{"compound": "GaZn2Ca5", "space_group": "I4/mcm", "method": "r²SCAN", "unit-cell volume (Z = 4) [Å³]": 930.9, "volume per atom [Å³]": 29.09}
{"compound": "Li2Si13C13", "space_group": "P3m1", "method": "GGA-PBEsol", "cell volume (28 atoms) [Å³]": 296.5}
{"compound": "NdCoAuSi3", "space_group": "P-6m2", "method": "MACE-MPA-0 (machine-learned potential)", "remark": "not the ground state", "conventional cell volume [Å³]": 99.98, "number of formula units Z": 1}
{"compound": "Ag2Lu", "space_group": "I4/mmm", "method": "MS2", "unit cell volume (Z = 2) [Å³]": 118.0}